DFT results

We ran DFT (r2SCAN) on the Sc–Si exchange defect in pyrochlore scandium pyrosilicate (charge: 0) and found that its defect formation energy E_form of a closely spaced antisite pair is 4.07 eV. We ran DFT (r2SCAN) on Pd and Sr on each other's sites in SrPd (Cmcm) (charge: 0) and found that its defect formation energy E_form of a closely spaced antisite pair is 4.14 eV. We ran DFT (r2SCAN) on the Fe–Ta exchange defect in FeTa3S6 (P6_322, #182) (charge: 0) and found that its defect formation energy E_form of a closely spaced antisite pair is 1.89 eV. When Al and Pt on each other's sites in Pt3Al (I4/mcm) (charge: 0) is calculated with DFT (r2SCAN), the defect formation energy E_form of a closely spaced antisite pair is 1.55 eV. We ran DFT (r2SCAN) on Cd and Zn on each other's sites in Cd5ZnO6 (C2/m) (charge: 0) and found that its defect formation energy E_form of a closely spaced antisite pair is 0.00 eV. When Al and Ti on each other's sites in Ti2AlC MAX phase (P63/mmc) (charge: 0) is calculated with DFT (r2SCAN), the defect formation energy E_form of a closely spaced antisite pair is 3.07 eV. We ran r2SCAN+rVV10 on Ge and Sn on each other's sites in SnGe7Te8 (R3m) (charge: 0) and found that its defect formation energy E_form of a closely spaced antisite pair is -0.02 eV. We ran r2SCAN+rVV10 on the Cs–Pb exchange defect in zero-dimensional perovskite tetracesium lead hexabromide (R-3c, #167) (charge: 0) and found that its defect formation energy E_form of a closely spaced antisite pair is 0.94 eV. When the Si–Sn exchange defect in Mg2SnSiN4 (I-42m, #121) (charge: 0) is calculated with DFT (r2SCAN), the defect formation energy E_form of a closely spaced antisite pair is 0.80 eV. We ran DFT (r2SCAN) on the aluminum–vanadium anti-site defect pair in Heusler Co2VAl (charge: 0) and found that its defect formation energy E_form of a closely spaced antisite pair is 1.02 eV. When the Si–Sr exchange defect in strontium oxyorthosilicate (P4/ncc, #130) (charge: 0) is calculated with DFT (r2SCAN), the defect formation energy E_form of a closely spaced antisite pair is 7.12 eV. We ran DFT (r2SCAN) on Mg and Zn on each other's sites in MgZn7O8 (Cm) (charge: 0) and found that its defect formation energy E_form of a closely spaced antisite pair is 0.00 eV.